Hg2SO3F4 (P21/c), (100) surface by HSE06, as a correction to r2SCAN+rVV10 -> ionization energy of the lowest-energy surface (HSE06) 9.22 eV, surface electron affinity χ calculated with HSE06 6.02 eV